Calculations on a neutral vacant Ni site in ZrNi$_4$Sn in F$\bar{4}$3m (in the nickel-rich limit) with DFT (r2SCAN) yield a ΔE$_f$ of 1.55 eV.

Calculations on a neutral vacant Ti site in ordered Hf$_{0.25}$Zr$_{0.5}$Ti$_{0.25}$N in C2/m (relative to the pure elements, supercell of 32 atoms) with PET-OMAD-S (machine-learned potential) yield a ΔE$_f$ of 3.18 eV.